{"formula": "MnNi15Ge4", "sg": "P4/mmm", "xc": "r2SCAN", "cell volume [Å³]": 221.6, "number of atoms in the cell": 20}